DFT results

formula  space group  method  result
SrMn2(PO4)2  R-3  r²SCAN+U  first moment of the normalized strontium partial phonon density of states 93 cm-1; first moment of the normalized manganese partial phonon density of states 190 cm-1; first moment of the normalized phosphorus partial phonon density of states 637 cm-1; first moment of the normalized oxygen partial phonon density of states 493 cm-1
Ca3MgSe4  P4/mmm  r²SCAN+rVV10  first moment of the normalized calcium partial phonon density of states 188 cm-1; first moment of the normalized magnesium partial phonon density of states 145 cm-1; first moment of the normalized selenium partial phonon density of states 129 cm-1
SrZnAs2O7  P21/c  r2SCAN  first moment of the normalized strontium partial phonon density of states 126 cm-1; first moment of the normalized zinc partial phonon density of states 176 cm-1; first moment of the normalized arsenic partial phonon density of states 328 cm-1; first moment of the normalized oxygen partial phonon density of states 461 cm-1
wurtz-stannite AgCd2GaSe4  -  r²SCAN+rVV10  first moment of the normalized silver partial phonon density of states 73 cm-1; first moment of the normalized cadmium partial phonon density of states 99 cm-1; first moment of the normalized gallium partial phonon density of states 177 cm-1; first moment of the normalized selenium partial phonon density of states 152 cm-1
Mg(NH3)2Cl2  Imma  r²SCAN+rVV10  first moment of the normalized magnesium partial phonon density of states 255 cm-1; first moment of the normalized nitrogen partial phonon density of states 544 cm-1; first moment of the normalized hydrogen partial phonon density of states 1694 cm-1; first moment of the normalized chlorine partial phonon density of states 153 cm-1
LiCaAlN2  P21/c  r2SCAN  first moment of the normalized lithium partial phonon density of states 456 cm-1; first moment of the normalized calcium partial phonon density of states 231 cm-1; first moment of the normalized aluminum partial phonon density of states 421 cm-1; first moment of the normalized nitrogen partial phonon density of states 490 cm-1
La6MnSn2S14  P3  r2SCAN  first moment of the normalized lanthanum partial phonon density of states 105 cm-1; first moment of the normalized manganese partial phonon density of states 132 cm-1; first moment of the normalized tin partial phonon density of states 149 cm-1; first moment of the normalized sulfur partial phonon density of states 221 cm-1
LaScSe3  Pnma  r²SCAN+rVV10  first moment of the normalized lanthanum partial phonon density of states 95 cm-1; first moment of the normalized scandium partial phonon density of states 205 cm-1; first moment of the normalized selenium partial phonon density of states 138 cm-1
Sc6TaO12  R-3  r2SCAN  first moment of the normalized phonon density of states 343 cm-1; Debye temperature θ_D from the average phonon frequency 658 K; maximum phonon gap width Δω_max 106 cm-1; ZPE 63.8 meV atom⁻¹; heat capacity per unit mass at constant volume and 298 K 0.577 kJ/(kg K)
Y5Si3  P63/mcm  r2SCAN  first moment of the normalized yttrium partial phonon density of states 130 cm-1; first moment of the normalized silicon partial phonon density of states 233 cm-1